Simulation summary

With r2SCAN+rVV10 and r2SCAN, we obtain for CsSmCdTe₃ (Cmcm) an electron–LO-phonon coupling constant α_e of 1.81, an electron-polaron binding energy E_b of 30 meV, a m*_pol (electron) of 0.80 m_e, an α_h of 1.68, a hole polaron binding energy of 28 meV and a m* (hole polaron) of 0.63 m_e.

Calculations on β-BBO (BBO) with r2SCAN yield an electron–LO-phonon coupling constant α_e of 3.35, an electron-polaron binding energy E_b of 152 meV, a m*_pol (electron) of 1.1 m_e, an α_h of 10.8 and an effective LO phonon energy ħω_LO of 43 meV.

Calculations on CaMgS₂ (R3̄m) with r2SCAN yield an electron–LO-phonon coupling constant α_e of 1.56, an electron-polaron binding energy E_b of 74 meV, a m*_pol (electron) of 0.63 m_e, an α_h of 1.90, a hole polaron binding energy of 91 meV and a m* (hole polaron) of 1.0 m_e.

With r2SCAN+rVV10 and r2SCAN, we obtain for Ca₂MgAs₂ (Cmc2₁) an electron–LO-phonon coupling constant α_e of 0.887, an electron-polaron binding energy E_b of 27 meV, a m*_pol (electron) of 0.44 m_e, an α_h of 1.21 and a hole polaron binding energy of 38 meV.

Calculations on RbIO₂F₂ (rubidium difluoroiodate) (Pca2₁) with r2SCAN yield an electron–LO-phonon coupling constant α_e of 6.36, an α_h of 11.1 and an effective LO phonon energy ħω_LO of 32 meV.

With r2SCAN, we obtain for MgBeSe₂ (I4̄2d) an electron–LO-phonon coupling constant α_e of 0.725, an electron-polaron binding energy E_b of 38 meV, a m*_pol (electron) of 0.44 m_e, an α_h of 1.12, a hole polaron binding energy of 58 meV and an effective LO phonon energy ħω_LO of 51 meV.

Calculations on GaSbO4 (I41md) with r2SCAN yield an electron–LO-phonon coupling constant α_e of 1.10, an electron-polaron binding energy E_b of 85 meV, a m*_pol (electron) of 0.31 m_e, an α_h of 2.67, a hole polaron binding energy of 211 meV and a m* (hole polaron) of 2.6 m_e.

Calculations on Cu₂CdGeS₄ (copper cadmium germanium sulfide) (I4̄2m) with r2SCAN yield an electron–LO-phonon coupling constant α_e of 0.250, an electron-polaron binding energy E_b of 7.9 meV, a m*_pol (electron) of 0.15 m_e, an α_h of 0.604, a hole polaron binding energy of 19 meV and an effective LO phonon energy ħω_LO of 31 meV.

With r2SCAN, we obtain for Li₃Al(BO₃)₂ (P1̄) an electron–LO-phonon coupling constant α_e of 2.30, an electron-polaron binding energy E_b of 206 meV, a m*_pol (electron) of 0.98 m_e, an α_h of 9.11 and an effective LO phonon energy ħω_LO of 86 meV.

Calculations on Zn₂TeSe (Cm) with r2SCAN+rVV10 and r2SCAN yield an electron–LO-phonon coupling constant α_e of 0.297, an electron-polaron binding energy E_b of 8.4 meV, a m*_pol (electron) of 0.13 m_e, an α_h of 0.577, a hole polaron binding energy of 16 meV and a m* (hole polaron) of 0.36 m_e.

Calculations on BaSrV₄N₈ (P3̄1m) with r2SCAN yield an electron–LO-phonon coupling constant α_e of 3.62, an α_h of 1.85, a hole polaron binding energy of 124 meV and an effective LO phonon energy ħω_LO of 67 meV.

Calculations on ZnGeSe2 (P3m1) with r2SCAN+rVV10 and r2SCAN yield an electron–LO-phonon coupling constant α_e of 0.744, an electron-polaron binding energy E_b of 16 meV, a m*_pol (electron) of 0.33 m_e, an α_h of 1.12, a hole polaron binding energy of 25 meV and a m* (hole polaron) of 0.76 m_e.

Calculations on MgCdZn₂S₄ (I4̄2m) with r2SCAN yield an electron–LO-phonon coupling constant α_e of 0.661, an electron-polaron binding energy E_b of 28 meV, a m*_pol (electron) of 0.24 m_e, an α_h of 1.44 and a hole polaron binding energy of 61 meV.

Calculations on LiP5 (Pna21) with r2SCAN yield an electron–LO-phonon coupling constant α_e of 0.603, an electron-polaron binding energy E_b of 13 meV, a m*_pol (electron) of 0.45 m_e, an α_h of 0.696, a hole polaron binding energy of 15 meV and a m* (hole polaron) of 0.68 m_e.

Calculations on sphalerite-type cadmium selenide with r2SCAN+rVV10 and r2SCAN yield an electron–LO-phonon coupling constant α_e of 0.363, an electron-polaron binding energy E_b of 9.3 meV, a m*_pol (electron) of 0.098 m_e, an α_h of 0.971, a hole polaron binding energy of 25 meV and a m* (hole polaron) of 0.94 m_e.

With r2SCAN, we obtain for wurtzite AlN (P63mc) an electron–LO-phonon coupling constant α_e of 0.710, an electron-polaron binding energy E_b of 81 meV, a m*_pol (electron) of 0.36 m_e, an α_h of 1.51, a hole polaron binding energy of 175 meV and an effective LO phonon energy ħω_LO of 113 meV.